{"compound": "Ag5 S4 Sb1", "space_group": "Cmc2₁", "system": "conduction electrons", "method": "HSE06 + SOC", "peak thermoelectric power factor per relaxation time at 300 K for a thermopower magnitude of 100 μV/K or more [×10¹⁰ W/(m K² s)]": 2.4, "peak thermoelectric power factor per relaxation time at 600 K for a thermopower magnitude of 100 μV/K or more [×10¹⁰ W/(m K² s)]": 11, "peak thermoelectric power factor per relaxation time at 900 K for a thermopower magnitude of 100 μV/K or more [×10¹⁰ W/(m K² s)]": 23}
{"compound": "Cu2 Mg1 S1 Si1 Te3", "space_group": "Cm", "system": "hole-type charge carriers", "method": "r2SCAN + SOC", "remark": "The undoped crystal's own electrons and holes change the coefficient by 10 μV/K or more up to 10¹⁸ per cm³ at 900 K, and the second set's often at heavier doping and lower temperature too. Those values hang on the gap, and on giving electrons and holes the same relaxation time. r2SCAN usually makes a gap too narrow. HSE06 gives these bands a gap of 1.62 eV", "peak thermoelectric power factor per relaxation time at 300 K for a thermopower magnitude of 100 μV/K or more [×10¹⁰ W/(m K² s)]": 8.0}
{"compound": "Ag1 Sc1 Sn1", "space_group": "P6̄2m", "system": "hole-type charge carriers", "method": "r2SCAN + SOC", "remark": "The undoped crystal's own electrons and holes change the coefficient by 10 μV/K or more up to 10²¹ per cm³ at 300 K, up to 10²¹ at 600 K and up to 10²¹ at 900 K, and the second set's often at heavier doping and lower temperature too. Those values, of which some even have their sign reversed, hang on the overlap, and on giving electrons and holes the same relaxation time. r2SCAN can close a real gap. HSE06 gives these bands no gap", "peak thermoelectric power factor per relaxation time at 300 K [×10¹⁰ W/(m K² s)]": 0.92, "peak thermoelectric power factor per relaxation time at 600 K [×10¹⁰ W/(m K² s)]": 5.1, "peak thermoelectric power factor per relaxation time at 900 K [×10¹⁰ W/(m K² s)]": 12}
{"compound": "LiGa(NH2)4", "space_group": "P21", "system": "holes", "method": "HSE06 + SOC", "peak thermoelectric power factor per relaxation time at 300 K [×10¹⁰ W/(m K² s)]": 6.6, "peak thermoelectric power factor per relaxation time at 600 K [×10¹⁰ W/(m K² s)]": 11, "peak thermoelectric power factor per relaxation time at 900 K [×10¹⁰ W/(m K² s)]": 12}
{"compound": "Na2CuAs", "space_group": "Cmcm", "system": "electrons", "method": "HSE06 + SOC", "peak thermoelectric power factor per relaxation time at 300 K for a thermopower magnitude of 100 μV/K or more [×10¹⁰ W/(m K² s)]": 9.3}
{"compound": "Mg1 N4 W1 Zn2", "space_group": "I4̄2m", "system": "conduction electrons", "method": "r2SCAN + SOC", "peak thermoelectric power factor per relaxation time at 300 K for a thermopower magnitude of 100 μV/K or more [×10¹⁰ W/(m K² s)]": 3.8, "peak thermoelectric power factor per relaxation time at 600 K for a thermopower magnitude of 100 μV/K or more [×10¹⁰ W/(m K² s)]": 13}
{"compound": "As1 Nd1 O1 Zn1", "space_group": "P4/nmm", "system": "conduction electrons", "method": "HSE06", "peak thermoelectric power factor per relaxation time at 300 K [×10¹⁰ W/(m K² s)]": 9.7, "peak thermoelectric power factor per relaxation time at 600 K [×10¹⁰ W/(m K² s)]": 35, "peak thermoelectric power factor per relaxation time at 900 K [×10¹⁰ W/(m K² s)]": 72}
{"compound": "Al2 H8 Mg1", "space_group": "P3̄m1", "system": "conduction electrons", "method": "r2SCAN + SOC", "peak thermoelectric power factor per relaxation time at 300 K [×10¹⁰ W/(m K² s)]": 9.6, "peak thermoelectric power factor per relaxation time at 600 K [×10¹⁰ W/(m K² s)]": 25, "peak thermoelectric power factor per relaxation time at 900 K [×10¹⁰ W/(m K² s)]": 47}
{"compound": "Al2 Ca5 Sb6", "space_group": "Pbam", "system": "conduction electrons", "method": "r2SCAN + SOC", "remark": "The undoped crystal's own electrons and holes change the coefficient by 10 μV/K or more up to 10¹⁹ per cm³ at 600 K and up to 10²⁰ at 900 K, and the second set's often at heavier doping and lower temperature too. Those values, of which some even have their sign reversed, hang on the gap, and on giving electrons and holes the same relaxation time. r2SCAN usually makes a gap too narrow. HSE06 gives these bands a gap of 0.55 eV", "peak thermoelectric power factor per relaxation time at 300 K [×10¹⁰ W/(m K² s)]": 8.0, "peak thermoelectric power factor per relaxation time at 600 K [×10¹⁰ W/(m K² s)]": 14, "peak thermoelectric power factor per relaxation time at 900 K [×10¹⁰ W/(m K² s)]": 16}
{"compound": "chalcopyrite AgGaTe₂", "system": "hole-type charge carriers", "method": "r2SCAN + SOC", "remark": "The undoped crystal's own electrons and holes change the coefficient by 10 μV/K or more up to 10¹⁸ per cm³ at 900 K, and the second set's often at heavier doping and lower temperature too. Those values hang on the gap, and on giving electrons and holes the same relaxation time. r2SCAN usually makes a gap too narrow. HSE06 gives these bands a gap of 1.05 eV", "peak thermoelectric power factor per relaxation time at 300 K [×10¹⁰ W/(m K² s)]": 5.0, "peak thermoelectric power factor per relaxation time at 600 K [×10¹⁰ W/(m K² s)]": 16, "peak thermoelectric power factor per relaxation time at 900 K [×10¹⁰ W/(m K² s)]": 29}
{"compound": "ZnBeO2", "space_group": "I-42d", "system": "holes", "method": "r2SCAN + SOC", "peak thermoelectric power factor per relaxation time at 300 K [×10¹⁰ W/(m K² s)]": 23, "peak thermoelectric power factor per relaxation time at 600 K [×10¹⁰ W/(m K² s)]": 49, "peak thermoelectric power factor per relaxation time at 900 K [×10¹⁰ W/(m K² s)]": 60}
{"compound": "Na3BiO3", "space_group": "I-43m", "system": "electrons", "method": "HSE06 + SOC", "remark": "The electrons are so heavy that they may hop rather than move in bands, which the calculation assumes", "peak thermoelectric power factor per relaxation time at 300 K [×10¹⁰ W/(m K² s)]": 4.5, "peak thermoelectric power factor per relaxation time at 600 K [×10¹⁰ W/(m K² s)]": 3.6, "peak thermoelectric power factor per relaxation time at 900 K [×10¹⁰ W/(m K² s)]": 3.4}
{"compound": "O4 Si1 Zr1", "space_group": "I4₁/amd", "system": "conduction electrons", "method": "HSE06 + SOC", "peak thermoelectric power factor per relaxation time at 300 K [×10¹⁰ W/(m K² s)]": 32, "peak thermoelectric power factor per relaxation time at 600 K [×10¹⁰ W/(m K² s)]": 51, "peak thermoelectric power factor per relaxation time at 900 K [×10¹⁰ W/(m K² s)]": 55}
{"compound": "Bi1 Ga1 O3", "space_group": "P4mm", "system": "conduction electrons", "method": "r2SCAN + SOC", "peak thermoelectric power factor per relaxation time at 300 K [×10¹⁰ W/(m K² s)]": 2.6, "peak thermoelectric power factor per relaxation time at 600 K [×10¹⁰ W/(m K² s)]": 7.2, "peak thermoelectric power factor per relaxation time at 900 K [×10¹⁰ W/(m K² s)]": 13}
{"compound": "Ba1 O3 Si1", "space_group": "P2₁2₁2₁", "system": "conduction electrons", "method": "HSE06 + SOC", "peak thermoelectric power factor per relaxation time at 300 K [×10¹⁰ W/(m K² s)]": 2.7, "peak thermoelectric power factor per relaxation time at 600 K [×10¹⁰ W/(m K² s)]": 7.7, "peak thermoelectric power factor per relaxation time at 900 K [×10¹⁰ W/(m K² s)]": 14}
{"compound": "Ca5SeS4", "space_group": "C2/m", "system": "holes", "method": "r2SCAN + SOC", "peak thermoelectric power factor per relaxation time at 300 K for a thermopower magnitude of 100 μV/K or more [×10¹⁰ W/(m K² s)]": 5.7}
{"compound": "In1 P1 Pd5", "space_group": "P4/mmm", "system": "conduction electrons", "method": "r2SCAN + SOC", "remark": "The undoped crystal's own electrons and holes change the coefficient by 10 μV/K or more up to 10²¹ per cm³ at 300 K, up to 10²¹ at 600 K and up to 10²¹ at 900 K, and the second set's often at heavier doping and lower temperature too. Those values hang on the overlap, and on giving electrons and holes the same relaxation time. r2SCAN can close a real gap", "peak thermoelectric power factor per relaxation time at 300 K [×10¹⁰ W/(m K² s)]": 0.069, "peak thermoelectric power factor per relaxation time at 600 K [×10¹⁰ W/(m K² s)]": 0.64, "peak thermoelectric power factor per relaxation time at 900 K [×10¹⁰ W/(m K² s)]": 2.5}
{"compound": "Mg2TiTa2N6", "space_group": "C2/m", "system": "electrons", "method": "HSE06 + SOC", "peak thermoelectric power factor per relaxation time at 300 K [×10¹⁰ W/(m K² s)]": 11, "peak thermoelectric power factor per relaxation time at 600 K [×10¹⁰ W/(m K² s)]": 34, "peak thermoelectric power factor per relaxation time at 900 K [×10¹⁰ W/(m K² s)]": 58}
{"compound": "B4 Re1 Th1", "space_group": "Cmmm", "system": "conduction electrons", "method": "HSE06 + SOC", "peak thermoelectric power factor per relaxation time at 300 K [×10¹⁰ W/(m K² s)]": 0.35, "peak thermoelectric power factor per relaxation time at 600 K [×10¹⁰ W/(m K² s)]": 1.3, "peak thermoelectric power factor per relaxation time at 900 K [×10¹⁰ W/(m K² s)]": 2.2}
{"compound": "Al5 P3 Se3", "space_group": "Pmm2", "system": "conduction electrons", "method": "HSE06 + SOC", "peak thermoelectric power factor per relaxation time at 300 K [×10¹⁰ W/(m K² s)]": 5.7, "peak thermoelectric power factor per relaxation time at 600 K [×10¹⁰ W/(m K² s)]": 19, "peak thermoelectric power factor per relaxation time at 900 K [×10¹⁰ W/(m K² s)]": 35}
{"compound": "Ba2ZnSc(BO3)3", "space_group": "P-1", "system": "holes", "method": "r2SCAN + SOC", "remark": "The holes are so heavy that they may hop rather than move in bands, which the calculation assumes", "peak thermoelectric power factor per relaxation time at 300 K [×10¹⁰ W/(m K² s)]": 4.3, "peak thermoelectric power factor per relaxation time at 600 K [×10¹⁰ W/(m K² s)]": 5.0, "peak thermoelectric power factor per relaxation time at 900 K [×10¹⁰ W/(m K² s)]": 5.2}
{"compound": "Ba1 F4 Ge1 O1", "space_group": "Pbcm", "system": "hole-type charge carriers", "method": "HSE06 + SOC", "peak thermoelectric power factor per relaxation time at 300 K [×10¹⁰ W/(m K² s)]": 23, "peak thermoelectric power factor per relaxation time at 600 K [×10¹⁰ W/(m K² s)]": 31, "peak thermoelectric power factor per relaxation time at 900 K [×10¹⁰ W/(m K² s)]": 36}
{"compound": "Ba3GeS5", "space_group": "Pnma", "system": "holes", "method": "HSE06 + SOC", "peak thermoelectric power factor per relaxation time at 300 K [×10¹⁰ W/(m K² s)]": 8.3, "peak thermoelectric power factor per relaxation time at 600 K [×10¹⁰ W/(m K² s)]": 12, "peak thermoelectric power factor per relaxation time at 900 K [×10¹⁰ W/(m K² s)]": 13}
{"compound": "triclinic Sn₂P₂O₇", "system": "conduction electrons", "method": "r2SCAN + SOC", "peak thermoelectric power factor per relaxation time at 300 K [×10¹⁰ W/(m K² s)]": 4.2, "peak thermoelectric power factor per relaxation time at 600 K [×10¹⁰ W/(m K² s)]": 9.2, "peak thermoelectric power factor per relaxation time at 900 K [×10¹⁰ W/(m K² s)]": 12}